GGA-PBEsol run on UPt4B (space group P6/mmm), +1% (11-20) biaxial strain finished: density of states within about 0.4 eV of the Fermi energy = 1.415 states/eV per atom, near-E_F spin polarization = 74.53 %, highest spin magnetic moment among all atomic sites = 2.062 μ_B, energy difference ΔE with respect to the unstrained lattice = 3.122 meV atom⁻¹, average in-plane stress (σ_xx + σ_yy)/2 (tensile > 0) = 3.429 GPa
r²SCAN+U+rVV10 run on FeBr3 (space group R-3), temperature: 300 K finished: cutoff frequency for 50% of the phonon heat transport = 36 cm⁻¹, cutoff frequency for 90% of the phonon heat transport = 90 cm⁻¹